r2SCAN predicts that Ta2MoB6 (P6/mmm) has a unit cell volume (9 atoms) of 81.09 Å³.